- Ti4Zn3Ga intermetallic (Pmmm): r2SCAN net magnetic moment 0.00 μB per formula unit